Hf$_{3}$Se$_{2}$ (space group I4/mmm), +0.5% uniaxial strain parallel to [110] | rVV10 | min. optical phonon freq. at Γ (imag. as negative) 69.35 cm-1
2H-moly disulfide (space group P6$_{3}$/mmc), pair made of the molybdenum vacancy and chlorine at the sulfur position (V$_{Mo}$–Cl$_{S}$) | DFT-r2SCAN (remark: Cl_S–v_Mo(-3) may not be converged) | triple acceptor level (−2/−3) above E$_{v}$ 1.08 eV